Ti₂VSe₆ (space group C2/m); rev-vdW-DF2 (remark: other calculations of this phase find no net moment); net moment per formula unit 0.62 μB
Sm₆O₆TeS₂ (space group P3̄1m); HSE06 (remark: another spin order may be lower); net moment per formula unit 30.0 μB